First-principles data

We ran r2SCAN shifted to the HSE06 gap on LiAsSeS in Pm and found that its calculated energy difference ΔE (absorption onset minus band gap) is 0.03 eV, its direct absorption onset at α = 10 μm⁻¹ is 0.88 eV, its α_direct at λ = 589 nm is 53 per μm and its photovoltaic efficiency limit of a 0.5 μm film from direct optical transitions is 15.6 %.